Calculated properties

Na$_3$PaV$_2$Te$_6$ (#12)
functional: r2SCAN+rVV10
site moments (Pa): 0.50 μB
site moments (V): 2.55 μB

film of Te(10$\bar{1}$0) on FeF$_2$(101)
functional: r2SCAN+rVV10 with HSE06 band edges
valence offset (film less substrate): 1.14 eV
conduction offset (film less substrate): -2.16 eV

Be3ZnO4 (I-42m), (100) surface, 8.0 Å film
functional: DFT (PBEsol)
surface electron affinity: 6.4 eV

YMnGe3 (P63/mmc)
functional: DFT (r2SCAN)
resistivity times mean free path along worst axis: 25.5 ×10⁻¹⁶ Ω m²
spin polarisation of current: 28 %

SnHfO$_3$ (#160), -3% biaxial strain in the (0001) plane
functional: PET-OMAD-S (machine-learned potential)
energy relative to the unstrained cell: 23.48 meV/atom
mean in-plane stress, positive in tension: -8.928 GPa

WO(P$_2$O$_7$) (#12), hole transport
functional: HSE06+SOC
remark: The holes are so heavy that they may hop rather than move in bands, which the calculation assumes
Seebeck coefficient at 300 K (doping 1e+18 per cm³): 740 μV/K
Seebeck coefficient at 300 K (doping 1e+19 per cm³): 542 μV/K
Seebeck coefficient at 300 K (doping 1e+20 per cm³): 342 μV/K
Seebeck coefficient at 300 K (doping 1e+21 per cm³): 135 μV/K

Cu$_7$Ag$_3$ (#123)
functional: DFT (r2SCAN)
resistivity times mean free path along worst axis: 8.93 ×10⁻¹⁶ Ω m²

RbCN (#59)
functional: AK13
theoretical band gap: 6.7 eV

Ni3In (Pm-3m)
functional: DFT (PBEsol)
remark: without LO-TO splitting
top optical phonon: 257 cm⁻¹

Sr$_2$RhZn$_3$Sn$_4$ (#115)
functional: DFT (r2SCAN)
electrons per atom (filled shells, Sn 5p): 3.5
band centre from the Fermi level (filled shells, Sn 5p): -2.85 eV

Cd$_3$Zn$_3$S$_2$Se$_4$ (#156), neutral cadmium-on-zinc antisite defect (next to 3 S and 1 Se), 48-atom cell, from the pure elements
functional: vdW-DF-cx
remark: doubtful: it includes the strain energy of another functional's geometry
defect formation energy: 0.0 eV

4H-SiC (P63mc), S on C's site next to interstitial F
functional: hybrid DFT (HSE06)
transition level above valence band (+3/+1): 0.06 eV
transition level below conduction band (+3/+1): 3.08 eV
transition level above valence band (+1/0): 2.89 eV
transition level below conduction band (+1/0): 0.25 eV
transition level above valence band (0/-1): 3.13 eV
transition level below conduction band (0/-1): 0.01 eV